{"formula": "SrO", "sg": "No. 194", "xc": "r2SCAN meta-GGA", "lowest zone-center optical phonon frequency (negative if imaginary) [cm-1]": 123.0, "linear CTE α_avg (300 K) [10⁻⁶/K]": 9.431, "linear thermal expansion coefficient perpendicular to the c axis at 300 K [10⁻⁶/K]": 7.697, "α_c at 300 K [10⁻⁶/K]": 12.90, "Grüneisen parameter at 300 K": 1.186, "C_p at 300 K [J/(mol K)]": 44.62, "lab value": "SrO (Fm-3m): linear thermal expansion coefficient 13.7 10⁻⁶/K, linear thermal expansion coefficient 13.9 10⁻⁶/K (293 to 1473 K), heat capacity 45.8 J/(mol K) (300 K); SrO (cubic, Fm-3m): linear thermal expansion coefficient 13.95 10⁻⁶/K (298 to 1473 K); SrO (rock-salt, Fm-3m): Grüneisen parameter 1.68 (thermodynamic, from thermal expansion, compressibility and specific heat)"}
{"formula": "Ga5P2As2Sb", "sg": "No. 119", "xc": "r2SCAN meta-GGA", "lowest zone-center optical phonon frequency (negative if imaginary) [cm-1]": 57.68, "linear CTE α_avg (300 K) [10⁻⁶/K]": 5.319, "Grüneisen parameter at 300 K": 0.705, "C_p at 300 K [J/(mol K)]": 228.7, "entropy at 298.15 K [J/(mol K)]": 314.2}